Calculated properties

SnNiBaGe<sub>2</sub> (space group Fmm2)
functional: PBEsol+DMFT
Sommerfeld constant: 4.750 mJ/(mol K²)